At the vdW-DF3-opt2 level, Al2GaP3 (space group Pmn21, #31) (remark: doubtful: it includes the strain energy of another functional's geometry) shows a formation energy of -0.56 eV/atom. According to r²SCAN, Zr2O (space group Pnnm, #58) (remark: metallic, and in good metals electrons carry most of the heat) has an electronic thermal conductivity by Wiedemann Franz at 300 K of 21 W/(m K), a bulk over shear modulus of 1.61, a longitudinal sound speed of 6.60 km/s, a transverse sound speed of 3.85 km/s, a mean sound speed of 4.27 km/s, a Debye temperature of 505 K and a minimum lattice thermal conductivity of 1.3 W/(m K). According to r²SCAN, anti-CdI2-type Ti2O (space group P-3m1) has a quadrupole coupling size (O) of 0.581 MHz and a highest NQR line (O) of 0.174 MHz. At the isotropic Eliashberg theory in r2SCAN level, Tc3N (space group P-3m1, #164) (spin-orbit: if heavy) shows a superconducting temperature by isotropic Eliashberg theory in r2SCAN, with any correction for spin-orbit coupling of 6.6 K. According to r²SCAN, V2Li2Si5O13 (space group P-1, #2) has a largest atomic moment of 2.29 μB, a magnetisation of 0.00 T and a lead of parallel spins over the best other order of -24 meV per magnetic atom. According to r²SCAN, Np2SrN4 (space group Cmcm, #63) has a formation energy of -1.40 eV/atom. At the r²SCAN level, Sn3Ga2Sr3 (space group Cmcm, #63) shows an electrons per atom (filled shells, Ga 4s) of 1.3, a band centre from the Fermi level (filled shells, Ga 4s) of -6.68 eV, an electrons per atom (filled shells, Ga 4p) of 2.4, a band centre from the Fermi level (filled shells, Ga 4p) of -3.26 eV, an electrons per atom (filled shells, Sn 5s) of 1.5 and a band centre from the Fermi level (filled shells, Sn 5s) of -7.30 eV. At the r²SCAN level, Li2SrGeO4 (space group P3121) shows an electrons per atom (filled shells, Ge 4s) of 0.5, a band centre from the valence band top (filled shells, Ge 4s) of -5.80 eV, an electrons per atom (filled shells, Ge 4p) of 1.0, a band centre from the valence band top (filled shells, Ge 4p) of -3.03 eV, an electrons per atom (filled shells, O 2p) of 5.2 and a band centre from the valence band top (filled shells, O 2p) of -1.36 eV. At the r²SCAN level, BaTaO3 (space group Pm-3m) (on the lattice of BaScO3) shows a resistivity at 300 K of 14.7 μΩ cm. According to r²SCAN, BiPr2O2 (space group I4/mmm, #139) has an electrons per atom (filled shells, O 2p) of 4.8 and a band centre from the Fermi level (filled shells, O 2p) of -4.21 eV. According to r2SCAN+U+rVV10, ScNiKCl6 (space group P312, #149) has an energy above hull of 18 meV/atom and a density of 2.49 g/cm³. According to HISS, LiLuSTe (space group P3m1) has a bulk modulus of 44 GPa.